With PET-MAD-S 1.6 (machine-learned potential), we obtain for magnesite (CMgO<sub>3</sub>) a cell volume (hexagonal axes) of 278.4 Å³ and a number of atoms in the cell of 30.
With rigid-ion Morse (force field), we obtain for O<sub>9</sub>SnSr<sub>3</sub>Ti<sub>2</sub> (P-3m1) a unit cell volume (15 atoms) of 187.7 Å³.
With r²SCAN, we obtain for CNbW (P4/nmm) a volume of the unit cell of 78.76 Å³ and a number of formula units Z of 2.
Calculations on NiSb3 (Im-3) with r²SCAN yield a unit cell volume (32 atoms) of 775.4 Å³ and a volume per atom of 24.23 Å³.